With r²SCAN-L, we obtain for LaSi2 (P6/mmm, #191) a unit-cell volume of 64.66 Å³ and a number of formula units Z of 1. Calculations on MnFe2Cd (P4/mmm, #123) with PBEsol yield a unit-cell volume (Z = 1) of 54.81 Å³. With SevenNet-0 (machine-learned potential), we obtain for LaYO3 (P6/mmm, #191) a unit-cell volume (Z = 2) of 206.6 Å³. Calculations on HfNbO4 (P2_1/c, #14) with PBE yield a unit-cell volume of 149.2 Å³ and a number of atoms in the cell of 12. Calculations on SiGe7 (P-43m) with PBEsol yield a unit-cell volume of 179.2 Å³ and a number of formula units Z of 1. With PBEsol, we obtain for MoRu2RhAl2 (P4mm) a unit-cell volume of 81.21 Å³ and a number of formula units Z of 1. Calculations on CeS2Cl5 (P1) with r²SCAN+rVV10 yield a unit-cell volume of 223.8 Å³, a number of formula units Z of 1 and a volume per atom of 27.97 Å³. With rev-vdW-DF2, we obtain for TaS2 (P-6m2, #187) a unit-cell volume (12 atoms) of 230.6 Å³. With r2SCAN, we obtain for Cu3In3Pb2Sn (P3m1, #156) a unit-cell volume of 202.0 Å³, a number of formula units Z of 1 and a volume per atom of 22.44 Å³. Calculations on V2MnAl (P4_2/mmc, #131) with LDA yield a unit-cell volume of 96.81 Å³, a number of atoms in the cell of 8 and a volume per atom of 12.10 Å³. Calculations on MnZrV2O8 (I-4, #82) with r²SCAN+U yield a unit-cell volume of 255.8 Å³ and a number of atoms in the cell of 24. Calculations on Pd2Cu3Ni2 (R3m) with r2SCAN yield a unit-cell volume (hexagonal axes) of 260.1 Å³, a number of atoms in the cell of 21 and a volume per atom of 12.39 Å³.